First-principles data

We ran DFT-r2SCAN on Sc2Fe5CoB2 in P4/mbm, no. 127 and found that its intraband plasma frequency is 3.13 eV, its root-mean-square Fermi velocity is 2.40 ×10⁵ m/s, its interconnect figure of merit ρλ is 15.4 ×10⁻¹⁶ Ω m², its lowest plasma frequency ω_p is 2.85 eV, its largest principal value of ω_p is 3.61 eV and its ρ × λ (best axis) is 12.8 ×10⁻¹⁶ Ω m². When MgZnGa4Se6Te2 in C2 is calculated with vdW-DF-cx (remark: doubtful: it includes the strain energy of another functional's geometry), the ΔE_mix vs. C2 MgGa2Se3Te and C2 ZnGa2Se3Te is 16.07 meV per atom. We ran r2SCAN+rVV10 on C12H8Cl2N2 in P2_1/c, no. 14 and found that its number of electrons in occupied 2p states per C atom is 2.7, its centre of gravity of the occupied C 2p states with respect to the top of the valence band is -4.76 eV, its number of electrons in occupied 1s states per H atom is 0.7, its centre of gravity of the occupied H 1s states with respect to the top of the valence band is -5.72 eV, its number of electrons in occupied 2p states per N atom is 3.1 and its centre of gravity of the occupied N 2p states with respect to the top of the valence band is -4.07 eV. We ran r2SCAN+rVV10 on r-boron monosulfide and found that its single-crystal elastic constant C11 is 316 GPa, its single-crystal elastic constant C12 is 39.8 GPa, its single-crystal elastic constant C13 is 7.3 GPa, its single-crystal elastic constant C33 is 37.7 GPa, its single-crystal elastic constant C44 is 12.7 GPa and its single-crystal elastic constant C14 is -0.6 GPa.